DFT results

| Formula | Space group | Method | Result |
|---|---|---|---|
| Zn5Sb2Br4 | I-4 | r2SCAN+rVV10 | unit cell volume (Z = 2) 613.8 Å³ |
| RuIr2Si2 | P-3m1 | hybrid DFT (HSE06) | unit cell volume (Z = 1) 69.07 Å³ |
| Cd2Sn2As3Sb | C2 | DFT (r2SCAN) | unit cell volume 479.0 Å³; number of atoms in the cell 16 |
| SrSO4·H2O | P32 | r2SCAN+rVV10 | unit cell volume 303.5 Å³; number of atoms in the cell 27; volume per atom 11.24 Å³ |